[HSE06 hybrid DFT] β-GeSe2 (P21/c), As on Ge's site, site 4e at 0.16 0.5 0.3: emission width at 300 K (electron capture at charge +1) = 0.43 eV
[r2SCAN+SOC] HgMg₂Te₃ (#9): undoped conductivity over relaxation time (best conducting, 900 K) = 0.00048 ×10¹⁸ per Ω m s, undoped conductivity over relaxation time (second, 900 K) = 0.00038 ×10¹⁸ per Ω m s, undoped conductivity over relaxation time (third, 900 K) = 0.00037 ×10¹⁸ per Ω m s
[r2SCAN+rVV10] Yb(O2)F2 (C2/m): formation energy = -2.70 eV per atom
[r2SCAN+rVV10] amorphous Se₀.₄Si₀.₂₈Ge₀.₁₉S₀.₁₃ (remark: a learned potential made the glass; its conductivities tend to be high): Cahill-Pohl minimum thermal conductivity at 300 K = 0.39 W/(m K), Cahill-Pohl minimum thermal conductivity at high temperature = 0.40 W/(m K), longitudinal speed of sound = 3.06 km/s, transverse speed of sound = 1.75 km/s
[r2SCAN meta-GGA] Y4C7 (P21/c), C and Y on each other's sites, charge: 0 (remark: ends as another defect, in which an exchanged atom lies far from the site that it was given): energy to exchange two nearby atoms = 7.93 eV
[HSE06+SOC] interface of InₓGa₁₋ₓAs (x = 0.375) with In₀.₈₁₂₅Ga₀.₁₈₇₅As₀.₀₆₂₅P₀.₉₃₇₅ grown on In₀.₂₅Ga₀.₇₅As(001): electron barrier from the first layer into the second = 0.274 eV, hole barrier from the first layer into the second = 0.427 eV, calculated first layer's gap = 0.770 eV, calculated second layer's gap = 1.47 eV
[PET-MAD-S 1.6 (machine-learned potential)] AlSc2Zr (P4/mmm): lowest optical phonon at the zone centre (negative if imaginary) = 151.1 cm⁻¹
[r2SCAN meta-GGA] HfLa₄N₅ (#12): bulk modulus = 129 GPa
[SCAN] Bi₂RaO₆ (#162): hole mass (harmonic mean over directions) = 1.827 m_e
[r2SCAN+rVV10 with HSE06 band edges] In₂Li₂SiSe₆ (#9), point defect Mg_In, Wyckoff position 4a at (0.02, 0.4, 0.31), chemical potentials most favourable to the defect: formation energy with Fermi level at valence band top (charge +3) = 1.20 eV, formation energy with Fermi level at valence band top (charge +2) = 1.23 eV, formation energy with Fermi level at valence band top (charge +1) = 0.64 eV, formation energy with Fermi level at valence band top (charge 0) = 0.97 eV, formation energy with Fermi level at valence band top (charge -1) = 1.59 eV
[r2SCAN meta-GGA] SrEr2O4 (Pnma) (remark: without LO-TO splitting): highest zone-center phonon frequency = 624 cm⁻¹
[r2SCAN meta-GGA] ZnCdGe₂P₄ (#82), at T = 600 K: cubic forces at classical thermal displacements percent of harmonic = 23, four phonon percent of heat carrying phonons scattering = 17, tunnelling percent of conductivity = 2
[HSE06 hybrid DFT] PtNiTe₂ (#160): calculated band gap = 0.00 eV
[an optimally tuned hybrid (PBE-based)] Al₂Si₂O₇ (#15): calculated excess of the least direct gap over the band gap, by the optimally tuned hybrid = 0.00 eV, tuned share of exact exchange at short range = 38.1 %, spread of the Wannier function that it's tuned on = 0.81 Å²
[HISS] CrTi₂ (#63), [010] axis strained uniaxially by +2.4%: lowest optical phonon at the zone centre (negative if imaginary) = 59.13 cm⁻¹
[r2SCAN+rVV10] 2D heterostructure MgAl₂S₄/ZrSe₃: binding energy = 14.19 meV/Å², spacing = 3.536 Å, interface dipole = -0.033 eV